Computed values

formula & space group & method & result \\
\hline
c-BN & - & rSCAN & unit cell volume 46.85 Å³; number of formula units Z 4 \\
YCoGe$_2$ & Cmcm & r2SCAN & volume of the conventional unit cell (Z = 4) 280.2 Å³; volume per atom 17.51 Å³ \\
Zr$_7$TaSi$_8$ & Cm & r2SCAN & unit-cell volume 553.1 Å³; number of atoms in the cell 32 \\
CsMg$_4$SbAs$_2$ & P4/mmm & HSE06 & cell volume V 231.8 Å³; number of atoms in the cell 8 \\
C$_{10}$H$_{16}$N$_2$O$_3$Te$_4$ & C2/c & r2SCAN+rVV10 & cell volume (140 atoms) 1794 Å³ \\
NbMoO4 & C2/m & PBEsol & unit-cell volume 267.2 Å³; number of atoms in the cell 24 \\
Ca1 Cl6 Mn1 & R3, #146 & r2SCAN+U & volume of the conventional unit cell (hexagonal axes) 647.0 Å³; number of formula units Z 3; volume per atom 26.96 Å³ \\
FeSi & P6/mmm & PET-OMat-S (machine-learned potential) & conventional cell volume (6 atoms) 78.29 Å³ \\